Q: What does HSE06 give for trigonal Sr₂Mg₁₂Sn₇ in P3̄?
A: The calculated electronic band gap E_g with SOC included is 0.00 eV.

Task: estimate the r²SCAN+rVV10 result for trigonal PtTeSe in P3m1.
Answer: calculated electronic band gap E_g with SOC included 0.00 eV

Task: estimate the HSE06 result for a random solid solution of SrₓBa₁₋ₓWO₄ (x = 0.35) in I4₁/a.
Answer: calculated electronic band gap E_g with SOC included 6.20 eV and calculated band gap bowing parameter 0.11 eV

Q: What does HSE06 give for monoclinic Sr₆Au₃N in P2₁/c?
A: The calculated electronic band gap E_g with SOC included is 0.00 eV.

Q: What does HSE06 give for trigonal WMoTeSeS₂ in P3m1?
A: The calculated electronic band gap E_g with SOC included is 0.00 eV.

Task: estimate the HSE06 result for a random solid solution of Ge(Se₁₋ₓSₓ)₂ (x = 0.896) in Fdd2.
Answer: calculated electronic band gap E_g with SOC included 3.16 eV

Q: What does r2SCAN give for Zr4IrAu in F-43m?
A: The calculated electronic band gap E_g with SOC included is 0.00 eV.

Task: estimate the HSE06 result for a random solid solution of ZnₓMg₁₋ₓTiO₃ (x = 0.25) in R3̄.
Answer: calculated electronic band gap E_g with SOC included 5.05 eV

Q: What does HSE06 give for rhombohedral Cu₃Co₃Te₈ in R3̄m?
A: The calculated electronic band gap E_g with SOC included is 0.00 eV.

Task: estimate the r²SCAN+rVV10 result for Pd2Te3 in R-3m.
Answer: calculated electronic band gap E_g with SOC included 0.00 eV

Q: What does r2SCAN give for tetragonal Eu₄Ir in I4₁/amd?
A: The calculated electronic band gap E_g with SOC included is 0.00 eV.

Q: What does r²SCAN+rVV10 give for trigonal Bi₂Sn₅S₈ in P3̄m1?
A: The calculated electronic band gap E_g with SOC included is 0.00 eV.